HSE06 run on Li4MgP2 in R3m finished: magnetic moment = 0.00 μB/formula unit
PBEsol run on Gd2BiO2 in I4/mmm (remark: other calculations of this phase find no net moment) finished: magnetic moment = 13.96 μB/formula unit
r2SCAN run on RhPdCu2ZnAl3 in No. 129 finished: magnetic moment = 0.00 μB/formula unit
PBE run on CrAg6Ge6 (chromium silver germanide) in No. 164 finished: magnetic moment = 0.00 μB/formula unit
r2SCAN+rVV10 run on Li-Pt-Al compound LiPt2Al in No. 225 finished: magnetic moment = 0.00 μB/formula unit
r2SCAN+rVV10 run on Tl2OBr2Cl2 in No. 139 finished: magnetic moment = 0.00 μB/formula unit
r2SCAN run on Yb-Pb compound YbPb in No. 123 finished: magnetic moment = 0.00 μB/formula unit
PBEsol run on Fe2MnNi in Fm-3m (remark: another spin order may be lower) finished: magnetic moment = 6.72 μB/formula unit
r2SCAN+U run on BaV8O21 (barium vanadium oxide) in No. 2 finished: magnetic moment = 0.00 μB/formula unit
PBEsol run on CsBaAuHg3 in P3m1 finished: magnetic moment = 0.00 μB/formula unit
r2SCAN run on MgB4 in C2/m finished: magnetic moment = 0.00 μB/formula unit
HSE06 run on Fe3CrO6 (iron chromium oxide) in No. 7 finished: magnetic moment = 0.00 μB/formula unit
r2SCAN+rVV10 run on LiSrPo3 in No. 129 finished: magnetic moment = 0.00 μB/formula unit
r2SCAN run on Zr-Cu-Cd compound ZrCuCd in No. 63 (remark: the magnetic order is undecided) finished: magnetic moment = 0.00 μB/formula unit
r2SCAN+rVV10 run on LiDy4Al2TaO12 in No. 2 (remark: 4f moments left out) finished: magnetic moment = 0.00 μB/formula unit
r2SCANh run on Cu2SiSe3 in No. 9 finished: magnetic moment = 0.00 μB/formula unit